DFT results

Sr3SnCl8 (I4/mmm, No. 139) was studied in r2SCAN+rVV10, where its distance to the convex hull equals 25 meV per atom, its cohesion energy equals 4.13 eV/atom, its density ρ equals 3.32 g/cm³ and its formation energy E_f calculated with spin–orbit coupling (SOC) equals -2.477 eV/atom.

Within r2SCAN+rVV10, LiTlSnBr4 (P21/m, No. 11) is found to have a distance to the convex hull of 56 meV per atom, a cohesion energy of 2.99 eV/atom, a density ρ of 5.15 g/cm³ and a formation energy E_f calculated with spin–orbit coupling (SOC) of -1.051 eV/atom.